RuSi(100)/Ca4P2O(001) heterointerface by r2SCAN+rVV10 with HSE06 band edges → valence offset (film less substrate) 0.77 eV, conduction offset (film less substrate) -0.57 eV
Ca7AlRu16O48 (space group Cm) by r²SCAN → energy of formation -1.62 eV per atom
Ga5Si2As5 (space group P-42_1c) by r2SCANh → energy of formation -0.29 eV per atom
Sc2Fe3Ir (space group R-3m) by r2SCAN+DMFT at 600 K with a fixed double counting → daylight transmittance of a metal's 10 nm film by DMFT 21 %, paramagnet's gap in DMFT's optics 0.0 eV, weight of the conductivity under 0.5 eV by DMFT, as a share of the bands' 100 %, absorption coefficient at 5000 nm by DMFT 26.7 per μm, reflectance at 5000 nm by DMFT 83 %, solar absorptance of a flat surface by DMFT 34.7 %
Y3Mg2Pt3 (space group P6_3/mcm) by r²SCAN → bulk modulus 80 GPa
MoRhPt2 (space group Pmm2) by r²SCAN → permittivity at 633 nm (ε1) -4.6, permittivity at 633 nm (ε2) 47
Ag2SnCl6 (space group R-3) by GGA-PBEsol (remark: without LO-TO splitting) → top optical phonon 284 cm⁻¹
HfTaO3N (space group P2_1) by r²SCAN → mean on site force constant (Hf) 376 N/m, mean on site force constant (Ta) 469 N/m, mean on site force constant (O) 243 N/m, mean on site force constant (N) 296 N/m